First-principles data

## B2O3 in Pbcn, temperature: 300, bands: hse06, carriers: electrons, doping: 19
AMSET (r2SCAN's bands fitted to HSE06's, with spin-orbit coupling) results
Seebeck coefficient calculated with AMSET at room temperature and an electron concentration of 10¹⁹ cm⁻³: -235 μV K⁻¹
n-type PF_max at room temperature (AMSET, best axis): 8.3 μW/(cm K²)
n-type power factor anisotropy at room temperature (AMSET, best-axis peak over worst-axis value at the same doping): 1.6